Calculated properties

Within r²SCAN, As1 Ga2 In2 P2 Sb1 in Pm (P = 2 GPa) is found to have a lowest zone-center optical phonon frequency (negative if imaginary) of 45.24 cm^-1.
Zr2Cu in C2/m was studied in r²SCAN, where its average atomic basin volume of zirconium from Bader analysis equals 19.3 Å³ and its average atomic basin volume of copper from Bader analysis equals 19.8 Å³.